## LiBiS2 [I4_1/amd]
HSE06 results
average volume per atom: 21.5 Å3/atom

## VNi3Al2 [P-3m1]
PBE results
shear modulus G: 70 GPa
Young's modulus: 185 GPa

## BaAlSiH [P3m1], uniaxial [0001] strain of -2.4%, laterally clamped
GW (G0W0 from PBE) results
calculated minimum direct band gap: 1.614 eV

## PdCu3Au2 [P4/nmm]
r2SCAN results
net magnetization: 0.00 μB/atom

## Sc8InGaAl2N12 [P-1], biaxially strained by -3% in the (001) plane
HSE06 results
calculated Eg: 1.73 eV

## Cs2LuBrF4 [P4/mmm]
r2SCAN+rVV10 results
average volume per atom: 24.8 Å3/atom

## Th2MnSi3 [P6/mmm]
r2SCAN results
shear modulus G: 78 GPa
Young's modulus: 190 GPa

## TiWIrAl [F-43m]
LDA+SOC results
electronic density of states near the Fermi level (within about 0.2 eV): 1.007 states/eV per atom
avg. Fermi velocity vF: 3.154 10⁵ m/s

## CsCl-type PdIn
PET-OMAD-S (machine-learned potential) results
polycrystalline longitudinal elastic wave velocity vl: 4.029 km/s
transverse wave speed cT in a polycrystalline solid: 1.825 km/s
Debye temperature ΘD from the average sound velocity: 237.6 K

## KNaSe [F-43m], Sb_Se defect, 1 out of 8
revPBE+D3(BJ) results
total magnetic moment per cell: 1 μ_B
highest spin magnetic moment among all atomic sites: 0.275 μ_B

## TaCoB3 [Cmcm]
PBE results
average volume per atom: 8.7 Å3/atom

## ordered Zn2Sn0.25Si0.25Ge0.5 [I4/mmm]
PET-OMat-S (machine-learned potential) results
formation energy: 0.10 eV atom⁻¹

## ordered In0.5Al0.5P [P-4m2]
r2SCAN+rVV10 results
net magnetization: 0.00 μB/atom

## KCdP [P6_3/mmc]
HSE06 results
calculated Eg: 1.03 eV

## Mg5InGa [C2/m]
r2SCAN results
shear modulus G: 24 GPa
Young's modulus: 61 GPa

## Pd3Pt [I4/mmm]
r2SCAN results
mass density: 14.20 g/cm^3
formation energy ΔEcp relative to the most competing phases: 4 meV per atom
energy of cohesion: 4.52 eV atom⁻¹
electronic density of states at the Fermi level N(EF): 1.17 per eV per atom

## CsAg2F5 [P-1]
r2SCAN results
mass density: 5.09 g/cm^3
formation energy ΔEcp relative to the most competing phases: 28 meV per atom
energy of cohesion: 3.13 eV atom⁻¹

## 211 MAX phase Ta2AlC
r2SCAN+rVV10 results
mass density: 11.74 g/cm^3
formation energy ΔEcp relative to the most competing phases: 8 meV per atom
energy of cohesion: 7.63 eV atom⁻¹
electronic density of states at the Fermi level N(EF): 0.31 per eV per atom
observed: density 11.46 g/cm³

## NbRh [P6_3/mmc]
r2SCAN results
formation energy: -0.12 eV atom⁻¹

## Ga2Te3 [Imm2]
r2SCAN+rVV10 results
net magnetization: 0.00 μB/atom

## RbGaH4 [F-43m]
r2SCAN results
average volume per atom: 17.9 Å3/atom

## NbWMo2 [Cmmm]
LDA results
electronic density of states near the Fermi level (within about 0.2 eV): 0.457 states/eV per atom
avg. Fermi velocity vF: 7.571 10⁵ m/s

## LiB4F13 [P1]
HSE06 results
calculated Eg: 10.66 eV

## nickel trifluoride [R-3]
a learned potential, Reuss's bound at 300 K, on a structure that the potential relaxed and DFT didn't results
Reuss-averaged bulk modulus BR at 300 K (ML potential): 48.5 GPa